{"compound": "Cs3RbAu2AsP", "space_group": "Pm", "method": "r2SCAN", "remark": "doubtful", "mean clamped-ion dielectric constant": 6.210, "directionally averaged long-wavelength refractive index": 2.492}
{"compound": "TlAgTe", "space_group": "Pnma", "system": "Ag self-interstitial", "method": "r2SCAN+rVV10 with HSE06 band edges", "transition level ε(+1/0) measured from the VBM [eV]": 1.08, "transition level ε(+1/0) measured down from the CBM [eV]": 0.00}